Mn1 S4 Zr2 (C2/m); r2SCAN meta-GGA; unit cell volume: 275.2 Å³; number of atoms in the cell: 14
AlGe5Bi2 (Pm); r2SCAN+rVV10; unit-cell volume (80 atoms): 2042 Å³